Calculated properties

| Formula | Symmetry | Theory | Reflectivity (450 nm) [%] | Reflectivity (550 nm) [%] | Reflectivity (633 nm) [%] | Reflectivity (650 nm) [%] |
|---|---|---|---|---|---|---|
| BaLaAl2Ge2 | P-3m1 | r²SCAN | 42 | 44 | 44 | 44 |
| CaPd4Si12 | #204 | r²SCAN | 55 | 57 | 54 | 53 |
| CaY2S3 | P-3m1 | r²SCAN | 17 | 60 | 72 | 73 |
| CaNi5Zn7 | #44 | r²SCAN | 53 | 58 | 62 | 63 |